Simulation summary

[r²SCAN] ScCo2Ga (P4/mmm): Vzz(Sc) = 0.82 ×10²¹ V/m², η of the EFG at Sc = 0.00, absolute value of the nuclear quadrupole coupling constant of scandium = 4.35 MHz, highest Sc NQR frequency = 0.932 MHz, Vzz(Co) = 2.16 ×10²¹ V/m², η of the EFG at Co = 0.37
[r2SCAN+rVV10] Na2Pb2USe6 (C2/m): Vzz(Na) = 0.189 ×10²¹ V/m², η of the EFG at Na = 0.74, absolute value of the nuclear quadrupole coupling constant of sodium = 0.474 MHz, highest Na NQR frequency = 0.258 MHz, Vzz(Pb) = 6.66 ×10²¹ V/m², η of the EFG at Pb = 0.34
[r2SCAN+rVV10] BaNiCu (P21/m, no. 11): Vzz(Ba) = -8.13 ×10²¹ V/m², η of the EFG at Ba = 0.79, absolute value of the nuclear quadrupole coupling constant of barium = 46.4 MHz, highest Ba NQR frequency = 25.5 MHz, Vzz(Ni) = 3.09 ×10²¹ V/m², η of the EFG at Ni = 0.71
[r²SCAN] Ba5Pt2Ag (I4/mcm, no. 140): Vzz(Ag) = -5.12 ×10²¹ V/m², η of the EFG at Ag = 0.00
[r²SCAN] ZnAl2Se2S2 (Pm, no. 6): Vzz(Zn) = 3.80 ×10²¹ V/m², η of the EFG at Zn = 0.59, absolute value of the nuclear quadrupole coupling constant of zinc = 11.2 MHz, highest Zn NQR frequency = 3.17 MHz
[r²SCAN] Cr2GaN (P63/mmc, no. 194): Vzz(Cr) = -0.42 ×10²¹ V/m², η of the EFG at Cr = 0.37, absolute value of the nuclear quadrupole coupling constant of chromium = 1.52 MHz, highest Cr NQR frequency = 0.777 MHz, Vzz(Ga) = -12.1 ×10²¹ V/m², η of the EFG at Ga = 0.11
[r2SCAN+rVV10] Cs2Pd3ThS6 (Fmmm): Vzz(Th) = -8.63 ×10²¹ V/m², η of the EFG at Th = 0.28, absolute value of the nuclear quadrupole coupling constant of thorium = 649 MHz, highest Th NQR frequency = 192 MHz
[r²SCAN] FeNi2Pt3 (Cmmm, no. 65): Vzz(Fe) = -1.56 ×10²¹ V/m², η of the EFG at Fe = 0.57
[r²SCAN] La4Au5Ge2 (P2/m, no. 10): Vzz(Ge) = -6.34 ×10²¹ V/m², η of the EFG at Ge = 0.64, absolute value of the nuclear quadrupole coupling constant of germanium = 30.0 MHz, highest Ge NQR frequency = 4.83 MHz
[r2SCAN+rVV10] Tl3Sc2SbSe6 (C2/m, no. 12): Vzz(Sc) = 0.28 ×10²¹ V/m², η of the EFG at Sc = 0.30, absolute value of the nuclear quadrupole coupling constant of scandium = 1.49 MHz, highest Sc NQR frequency = 0.317 MHz, Vzz(Sb) = -3.58 ×10²¹ V/m², η of the EFG at Sb = 0.16
[r2SCAN+rVV10] Ag2ReCl7 (C2/c, no. 15): Vzz(Ag) = -8.08 ×10²¹ V/m², η of the EFG at Ag = 0.60, Vzz(Re) = 4.80 ×10²¹ V/m², η of the EFG at Re = 0.94, absolute value of the nuclear quadrupole coupling constant of rhenium = 225 MHz, highest Re NQR frequency = 60.1 MHz
[r²SCAN] Pb8Te (I4/mmm): Vzz(Te) = 1.79 ×10²¹ V/m², η of the EFG at Te = 0.00
[r²SCAN] LiIrF6 (R-3, no. 148): Vzz(Li) = -0.05 ×10²¹ V/m², absolute value of the nuclear quadrupole coupling constant of lithium = 0.049 MHz, highest Li NQR frequency = 0.025 MHz, Vzz(F) = 18.4 ×10²¹ V/m², η of the EFG at F = 0.40
[r2SCAN+rVV10] Sn3As2Te2S4 (R-3m, no. 166): Vzz(As) = -1.76 ×10²¹ V/m², η of the EFG at As = 0.00, absolute value of the nuclear quadrupole coupling constant of arsenic = 13.2 MHz, highest As NQR frequency = 6.61 MHz, Vzz(Te) = -10.1 ×10²¹ V/m², η of the EFG at Te = 0.00
[r2SCAN+U] Fe2GeO4 (I41/a, no. 88): Vzz(Fe) = 15.6 ×10²¹ V/m², η of the EFG at Fe = 0.82, Vzz(Ge) = -0.23 ×10²¹ V/m², η of the EFG at Ge = 0.43, absolute value of the nuclear quadrupole coupling constant of germanium = 1.11 MHz, highest Ge NQR frequency = 0.182 MHz
[r2SCAN+rVV10] SnVSe4 (C2/m, no. 12): Vzz(Sn) = 2.66 ×10²¹ V/m², η of the EFG at Sn = 0.62, Vzz(V) = -4.18 ×10²¹ V/m², η of the EFG at V = 0.25, absolute value of the nuclear quadrupole coupling constant of vanadium = 5.26 MHz, highest V NQR frequency = 1.12 MHz